First-principles data

GaB₅N₃P₃ (space group Cm) by hybrid DFT (HSE06) (remark: doubtful: it includes the strain energy of another functional's geometry) -> formation energy -0.21 eV/atom
Zn4Te3Se (space group P-43m), F on Te's site by r²SCAN+rVV10 with HSE06 band edges -> zero phonon line (electron capture at charge 0) 1.25 eV, relaxation energy (electron capture at charge 0) 0.97 eV, mean phonon energy (electron capture at charge 0) 15 meV, lower bound on the Huang Rhys factor (electron capture at charge 0) 63.0, classical barrier to nonradiative capture (electron capture at charge 0) 0.02 eV